Simulation summary

compound; symmetry; theory; remark; result
KBrF; I4/mmm; DFT (PBEsol); -; unit cell volume (Z = 4) 281.0 Å³
ordered Zr₀.₂₅Ti₀.₇₅O₂; C2/m; DFT-LDA; -; unit cell volume (24 atoms) 256.2 Å³
MgHfAu2Si2; P-6m2; r2SCAN+D3(BJ)-ATM; -; "volume of the unit cell 102.9 Å³; number of atoms in the cell 6"
Te; Pm-3m; r2SCAN meta-GGA; doubtful: two programs disagree under PBEsol; cell volume (1 atom) 32.36 Å³
Cu₂Ni₂Mn; I4/mmm; DFT (PBEsol); -; "unit cell volume (Z = 2) 109.2 Å³; volume per atom 10.92 Å³"
Sn₂Ti₂Te₃SSe₄; P1; SevenNet-l3i5 (machine-learned potential); -; "unit-cell volume 433.0 Å³; number of formula units Z 1; volume per atom 36.08 Å³"
Fe₄GeN₅; I4̄; r2SCAN meta-GGA; -; cell volume V (Z = 2) 222.8 Å³
NbCu; P4/mmm; DFT-LDA; -; cell volume V (2 atoms) 28.58 Å³